Calculated properties

* monoclinic Ge2Te3 in C2/m: HSE06 theoretical direct gap E_g^dir 1.32 eV
* AgGeH2F8 in P-1: r2SCAN+rVV10 shifted to the HSE06 gap direct optical absorption onset E_onset at 1 μm⁻¹ 3.21 eV, theoretical onset–gap separation (E_onset − E_gap) 0.12 eV, direct optical absorption onset E_onset at 10 μm⁻¹ 3.48 eV, α_dir(589 nm) 0.00 per μm, photovoltaic efficiency limit of a 0.5 μm film from direct optical transitions 2.0 %